DFT results

formula	space group	theory	remark	magnetic moment [μB per formula unit]
LaTi11O20	P-1	r²SCAN+U	-	0.00
titanium ditelluride	No. 205	HSE06+D3(BJ)	another spin order may be lower	2.00
CsAgTcCl6	P-31c	r²SCAN+rVV10	-	0.00
La2Yb2Te5 (lanthanum ytterbium telluride)	No. 139	r²SCAN+rVV10	the magnetic order is undecided	1.07
ε-vanadyl phosphate	No. 9	r²SCAN+U	-	0.00
TiVO3 (titanium vanadium oxide)	No. 161	r²SCAN+U+rVV10	-	0.00
MnGe3SSe3	No. 8	r²SCAN	not the ground state	5.00
LaRh3SnS2 (lanthanum rhodium tin sulfide)	No. 166	GGA-PBE	-	0.00
V-Pt-Al compound VPt2Al4	No. 166	optB88-vdW	not the ground state	0.00
Nb-Mn-Sn compound Nb2Mn3Sn	No. 166	HSE	another spin order may be lower	12.07
La3AuSi3 (lanthanum gold silicide)	No. 44	r²SCAN	-	0.00
perovskite samarium chromite	-	rev-vdW-DF2	in its own antiferromagnetic order; 4f moments left out	0.00